Computed values

Task: estimate the PBEsol result for Al2 Br4 Hg1 Sn1 in #12.
Answer: density of states within about 0.4 eV of the Fermi level 0.182 states/eV per atom

Task: estimate the r2SCAN-L result for a neutral Ag vacancy in RuAg2Zn5 in Fmmm (32-atom cell).
Answer: density of states within about 0.4 eV of the Fermi level 0.350 states/eV per atom

Q: What does PBEsol give for K4 Ni1 O4 in #12 (AFM, alternating (001) planes)?
A: The density of states within about 0.4 eV of the Fermi level is 0.648 states/eV per atom, the largest spin moment on one atom is 0.883 μB and the energy relative to the ferromagnetic start is 9.99 meV per Ni atom.

Q: What does r2SCAN-L give for Rb2MnFeC6N6 in Fm-3m (-0.5% uniaxial strain along [111])?
A: The density of states within about 0.4 eV of the Fermi level is 0.257 states/eV per atom, the spin polarisation near the Fermi level is -99.05 % and the largest spin moment on one atom is 0.935 μB.